Computed values

CaMo2B6 (Immm) by DFT (r2SCAN) -> reflectance at 450 nm 42 %, reflectance at 550 nm 46 %, reflectance at 633 nm 50 %, reflectance at 650 nm 50 %
Ba₅PuN₄F₂ (Amm2, #38) by r²SCAN shifted to the HSE06 gap -> calculated absorption threshold measured from the band-gap energy 0.40 eV, optical absorption edge at 10 μm⁻¹ (direct transitions only) 2.80 eV, coefficient of direct absorption for 589 nm light 0.75 per μm, ideal solar cell efficiency for a 0.5 μm thick absorber with direct absorption only 17.2 %
Sr2CaIrO6 (P21/c) by DFT (r2SCAN) -> centroid of the Sr-projected phonon DOS 124 cm^-1, centroid of the Ca-projected phonon DOS 260 cm^-1, centroid of the Ir-projected phonon DOS 202 cm^-1, centroid of the O-projected phonon DOS 403 cm^-1
CaTh₄N₄ (I4/m, #87) by DFT (r2SCAN) -> atomic volume 19.2 Å^3/atom